Computed values

CdTe (cadmium(II) telluride), As at the Te position next to In at the Cd position by HSE06 (remark: shallow levels aren't counted) → only stable charge 0 e